tantalum tungsten boride (TaWB2) [Amm2] by DFT-r2SCAN → electric field gradient (EFG) Vzz at tantalum nuclei 3.14 ×10²¹ V/m², quadrupole asymmetry parameter for tantalum 0.04, Ta NQCC (absolute value) 241 MHz, highest NQR transition frequency for Ta 51.6 MHz, electric field gradient (EFG) Vzz at tungsten nuclei -8.44 ×10²¹ V/m², quadrupole asymmetry parameter for tungsten 0.68
Bi14O16(SO2)(SO4)4 [C2] by DFT-r2SCAN → minimum sulfur–oxygen bond distance d_min 1.46 Å, minimum bismuth–oxygen bond distance d_min 2.08 Å
half-Heusler ThRhSb, holes by HSE06 with spin–orbit coupling → largest ratio of power factor to scattering time at 300 K 24 ×10¹⁰ W/(m K² s), largest ratio of power factor to scattering time at 600 K 77 ×10¹⁰ W/(m K² s), largest ratio of power factor to scattering time at 900 K 130 ×10¹⁰ W/(m K² s)
Cs5N2I4 [P2/m] by r2SCAN+rVV10 → electric field gradient (EFG) Vzz at nitrogen nuclei 9.57 ×10²¹ V/m², quadrupole asymmetry parameter for nitrogen 0.12, N NQCC (absolute value) 4.73 MHz, highest NQR transition frequency for N 3.69 MHz
vanadium arsenide [P-6m2] by DFT-r2SCAN → volume-normalized absorption cross section of a small nanosphere in water (400–700 nm) 15 μm²/μm³, volume-normalized absorption cross section of a small nanosphere in water (700–1350 nm) 4.6 μm²/μm³
lead protactinium zirconium oxide (Pb2PaZrO8) [Cmmm] by DFT-r2SCAN → heat of formation -2.44 eV per atom
intermetallic PdCu2Ga2 [C2/m] by DFT-r2SCAN → volume-normalized absorption cross section of a small nanosphere in water (400–700 nm) 19 μm²/μm³, volume-normalized absorption cross section of a small nanosphere in water (700–1350 nm) 4.0 μm²/μm³
intermetallic Mg4RhGa [I4/mcm] by DFT-r2SCAN → imaginary part of the dielectric constant due to interband transitions at 3 eV 10, imaginary part of the dielectric constant due to interband transitions at 5 eV 3.6
BiGaTeO6 [P312] by DFT-r2SCAN → occupation n_2p per O atom 5.0, VBM-referenced center of mass of the occupied O 2p partial DOS -3.15 eV
MgGaSnS4 [Imma] by DFT-r2SCAN → Ga 4s partial density of states at the Fermi level per eV per Ga atom 0.059, Ga 4p partial density of states at the Fermi level per eV per Ga atom 0.080, Sn 5s partial density of states at the Fermi level per eV per Sn atom 0.50, Sn 5p partial density of states at the Fermi level per eV per Sn atom 0.037, S 3p partial density of states at the Fermi level per eV per S atom 0.21
barium hafnium tin oxide (Ba3HfSn2O9) [P-3m1] by DFT-r2SCAN → min. optical phonon freq. at Γ (imag. as negative) 98.87 1/cm, average lattice thermal conductivity at 300 K 7.659 W/mK, phonon thermal conductivity κph in the plane normal to c at 300 K 7.753 W/mK, c-axis lattice thermal conductivity at 300 K 7.472 W/mK, κl,avg (300 K, no isotope scattering) 7.710 W/mK
GaB2P3 [P3m1] by DFT-PBEsol → C44 77.66 GPa, Poisson's ratio νH in the Hill approximation 0.220, empirically estimated Vickers hardness 12.79 GPa, longitudinal wave velocity of the polycrystalline aggregate 8.090 km/s, S-wave velocity of the polycrystalline material 4.844 km/s, Debye temperature from elastic constants 660.0 K